At the HSE12+SOC level, W2Ti [Fd-3m, #227] (remark: doubtful: it includes the strain energy of another functional's geometry) shows a total energy with respect to the P-3m1 structure of 101.5 meV atom⁻¹.